Simulation summary

* LaNbPO (P4/nmm): DFT-r2SCAN La 5d partial density of states at the Fermi level per eV per La atom 0.12, La 4f partial density of states at the Fermi level per eV per La atom 0.043, Nb 4d partial density of states at the Fermi level per eV per Nb atom 1.20, P 3p partial density of states at the Fermi level per eV per P atom 0.36, O 2p partial density of states at the Fermi level per eV per O atom 0.028
* Te<sub>2</sub>Se (P6<sub>3</sub>mc), at p = 3 GPa: BEEF-vdW lowest zone-centre optic mode frequency (negative when imaginary) 27.24 cm-1
* La2NiPd3As4 (P-4m2): DFT-r2SCAN interband imaginary permittivity ε″ at 3 eV 10, interband imaginary permittivity ε″ at 5 eV 7.6
* CaY<sub>2</sub>O<sub>4</sub> (Fd-3m): DFT-r2SCAN E_above_hull 57 meV per atom, E<sub>coh</sub> 6.73 eV per atom, crystal density 4.23 g/cm^3
* BaPb<sub>2</sub>O<sub>2</sub>S (P2<sub>1</sub>/m): r2SCAN+rVV10 shifted to the HSE06 gap refractive index at 589 nm for light polarized along b 2.47, refractive index at 589 nm for light polarized nearly perpendicular to the ab plane 2.57, refractive index at 589 nm in a direction 4° from the a axis 2.64
* ordered LaGe<sub>0.5</sub>Si<sub>0.5</sub> (Amm2): DFT-r2SCAN intraband plasma frequency 2.82 eV, rms band velocity at the Fermi level 4.00 ×10⁵ m/s, electrical resistivity times electron MFP 25.5 ×10⁻¹⁶ Ω m², minimum plasma frequency 1.84 eV, maximum plasma energy ħω_p 3.89 eV, ρ<sub>0λ</sub> along the best axis 13.9 ×10⁻¹⁶ Ω m²
* CsMnIO6 (P312): DFT-r2SCAN asymptotic Curie temperature -21 K
* CdInF<sub>5</sub> (C2/c): DFT-HSE06 calculated lowest direct bandgap 5.40 eV, calculated band gap including spin-orbit coupling 5.40 eV
* Nd3MoO7 (P212121): r2SCAN+U electric field gradient V<sub>zz</sub> at Mo -3.61 ×10²¹ V/m², Mo-site field-gradient asymmetry parameter 0.45, absolute value of the nuclear quadrupole coupling constant of molybdenum 1.92 MHz, highest NQR transition frequency for Mo 0.556 MHz
* Bi<sub>2</sub>Se<sub>2</sub>ICl (P3m1): r2SCAN-L (remark: doubtful: it includes the strain energy of another functional's geometry) enthalpy of formation -0.66 eV per atom
* RbSmSe<sub>2</sub> (R-3m), free holes: r2SCAN with spin–orbit coupling thermoelectric power at 600 K and a carrier density of 1e+18 cm⁻³ 564 μV/K, thermoelectric power at 600 K and a carrier density of 1e+19 cm⁻³ 368 μV/K, thermoelectric power at 600 K and a carrier density of 1e+20 cm⁻³ 190 μV/K, thermoelectric power at 600 K and a carrier density of 1e+21 cm⁻³ 76 μV/K
* Sc<sub>6</sub>Rh<sub>2</sub>Al (Immm): DFT-r2SCAN magnetic moment per atom 0.00 μB per atom
* M-YTaO4 (C2/c), Co on Ta's site: DFT-HSE06 (-/2-) charge transition level above the VBM 1.81 eV, (-/2-) charge transition level below the CBM 3.91 eV, (2-/3-) charge transition level above the VBM 3.20 eV, (2-/3-) charge transition level below the CBM 2.51 eV
* orthorhombic Hf3TlN (Cmcm): DFT-r2SCAN atomic volume 17.9 Å³ per atom
* PrOI (praseodymium oxyiodide) (P4/nmm): r2SCAN+rVV10 shear modulus of elasticity 23.7 GPa, Young's modulus of elasticity 57.7 GPa, Poisson coefficient 0.22, crystal density 6.07 g/cm^3, hydrostatic bulk modulus 25.1 GPa, universal anisotropy index A^U 2.8
* CaMg<sub>4</sub>S<sub>5</sub> (C2/m): DFT-r2SCAN √⟨u²⟩ per Cartesian component for Ca at 0 K 0.048 Å, √⟨u²⟩ per Cartesian component for Mg at 0 K 0.060 Å, √⟨u²⟩ per Cartesian component for S at 0 K 0.051 Å
* Sr4Cu3Mn2O4S4 (Ibam): DFT-r2SCAN logarithmic volume derivative of the magnetic moment 0.10, hydrostatic bulk modulus 88.1 GPa
* LaLuTa<sub>2</sub>N<sub>4</sub>O<sub>2</sub> (Fmm2): DFT-HSE06 atomic volume 12.5 Å³ per atom
* As2PTe3 (P-3m1): r2SCAN+rVV10 crystal density 6.086 g/cm^3, average distance from each atom to its closest neighbor 2.786 Å, cell length a 3.971 Å, unit-cell edge length c 22.52 Å, mean distance between the phosphorus site and the 3 closest atoms 2.505 Å
* LiLa2CuO2Te2 (P-4m2): DFT-r2SCAN lowest zone-centre optic mode frequency (negative when imaginary) 61.82 cm-1, mean high-frequency relative permittivity 6.902, polarization-averaged long-wavelength refractive index 2.627
* K<sub>3</sub>NaCr<sub>2</sub>F<sub>12</sub> (P-4m2): PBE+U maximum local spin moment 2.000 μ_B
* PtAu<sub>2</sub>Zn<sub>7</sub> (P3m1): DFT-r2SCAN bulk resistivity times mean free path along the axis where the product is largest 15.1 ×10⁻¹⁶ Ω m²
* BaMgO<sub>2</sub> (P3<sub>1</sub>21): DFT-HSE06 high-frequency dielectric constant 3.25, RI 1.80, birefringence 0.017, reflectance in the transparent region below the gap 0.082, α<sub>e</sub> 6.94 Å³ per formula unit
* Pr<sub>2</sub>IrSi<sub>3</sub> (P6/mmm): DFT-r2SCAN atomic volume 21.1 Å³ per atom
* amorphous As31Ge13Se56: r2SCAN+rVV10 (remark: a learned potential made the glass) volumetric mass density 4.33 g/cm^3
* Ru3Te8 (R-3), I substituting for Te (3-fold site), 1 in 24: DFT-HSE06 calculated energy gap between occupied and unoccupied states 0.000 eV
* LiMgScBr<sub>6</sub> (P-31c): r2SCAN+rVV10 enthalpy of formation -1.80 eV per atom
* ZnSnO3 (Pnma): DFT-r2SCAN n(Zn 3d) per atom summed over filled states 10, band center ε_3d − E<sub>VBM</sub> of occupied Zn states -4.23 eV, n(Sn 5s) per atom summed over filled states 0.6, band center ε_5s − E<sub>VBM</sub> of occupied Sn states -6.49 eV, n(Sn 5p) per atom summed over filled states 0.9, band center ε_5p − E<sub>VBM</sub> of occupied Sn states -3.94 eV
* RhPdZnIn (F-43m), (110) slab: r2SCAN+rVV10 γ<sub>surf</sub> 1.53 J m⁻²
* SrAg3F6 (Cmmm): r2SCAN shifted to the HSE06 gap calculated excess of the optical onset over the energy gap 0.00 eV, direct absorption onset at α = 10 μm⁻¹ 1.48 eV, ideal solar conversion efficiency of a 0.5 micron thick PV cell without phonon-assisted absorption 30.2 %
* ordered AlSb<sub>0.5</sub>As<sub>0.5</sub> (P-4m2): r2SCAN+rVV10 ab-plane hole mass 0.32 m_e, effective mass of holes in the c direction 0.50 m_e
* Ba<sub>3</sub>SrBiO<sub>6</sub> (R-3): DFT-r2SCAN electron Fröhlich coupling constant 3.55, binding energy of the electron polaron 179 meV, polaron mass for electrons 2.6 m_e, Frohlich coupling strength for holes 6.42, effective LO phonon energy ħω_LO 48 meV